{"formula": "PrO(NO3)", "sg": "Aem2", "xc": "r2SCAN+rVV10", "electron effective mass m* [m₀]": 3.50}
{"formula": "sulfuric anhydride", "sg": "P21/c, no. 14", "case": "+6.75% [001]/[010] shear strain", "xc": "DFT-LDA", "electron effective mass m* [m₀]": 0.78}
{"formula": "manganese(III) arsenate", "sg": "Cmmm, no. 65", "xc": "r2SCAN+U", "electron effective mass m* [m₀]": 13.00}
{"formula": "PdTe2O5", "sg": "C2/c, no. 15", "xc": "r2SCAN+rVV10", "electron effective mass m* [m₀]": 2.60}